Simulation summary

DFT-r2SCAN gives tetragonal Zr3MgN4 in I4/mmm a field gradient Vzz (Mg) of 0.11 ×10²¹ V/m², a field gradient's asymmetry (Mg) of 0.00, a quadrupole coupling size (Mg) of 0.516 MHz and a highest NQR line (Mg) of 0.155 MHz.